We ran PET-OMat-S (machine-learned potential) on CdSn4Se5 in I4/mmm, tetragonal and found that its unit cell volume (20 atoms) is 542.1 Å³ and its volume per atom is 27.11 Å³.
When CdHgO2 in R-3m, rhombohedral is calculated with DFT (PBEsol), the unit-cell volume (hexagonal axes, 12 atoms) is 194.9 Å³.
When B6P2AsSb3 in P3m1, trigonal is calculated with PET-MAD-S 1.6 (machine-learned potential), the unit-cell volume (12 atoms) is 182.0 Å³ and the volume per atom is 15.17 Å³.
When Li2Sr2MnN4 in C2/c is calculated with r2SCAN meta-GGA, the unit-cell volume (Z = 4) is 468.4 Å³.